When La2Mo2O9 in P1 is calculated with r2SCAN, the average volume of lanthanum atoms by Bader partitioning is 18.2 Å3, the average volume of molybdenum atoms by Bader partitioning is 10.1 Å3 and the average volume of oxygen atoms by Bader partitioning is 14.5 Å3.
We ran r2SCAN on Ba2MgAu6Al in R-3m and found that its average volume of barium atoms by Bader partitioning is 28.8 Å3, its average volume of magnesium atoms by Bader partitioning is 6.3 Å3, its average volume of gold atoms by Bader partitioning is 30.1 Å3 and its average volume of aluminum atoms by Bader partitioning is 6.4 Å3.
We ran r2SCAN+rVV10 on triclinic C3H12N12O3 in No. 2 and found that its average volume of carbon atoms by Bader partitioning is 6.4 Å3, its average volume of hydrogen atoms by Bader partitioning is 3.7 Å3, its average volume of oxygen atoms by Bader partitioning is 14.5 Å3 and its average volume of nitrogen atoms by Bader partitioning is 12.3 Å3.
When orthorhombic Cs2S (caesium sulfide) in No. 62 is calculated with r2SCAN+rVV10, the average volume of cesium atoms by Bader partitioning is 37.9 Å3 and the average volume of sulfur atoms by Bader partitioning is 41.1 Å3.